Calculated properties

Ba₃V₄O₁₃ [C2/c], (100) face / r²SCAN+U / energy of adsorption Ead of H bound to an anion: -0.25 eV